{"compound": "Nb2FeGa3", "space_group": "P63/mmc", "system": "(10-10) surface, 13.1 Å film", "method": "HISS", "theoretical electronic band gap [eV]": 0.00}
{"compound": "TaInO4", "space_group": "Cmmm, orthorhombic", "system": "-1% [100] uniaxial strain", "method": "HSE06", "theoretical electronic band gap [eV]": 4.13}